crystal  theory  cell volume (4 atoms) [Å³]
L12 Cu3Ag  PET-OMat-S (machine-learned potential)  53.25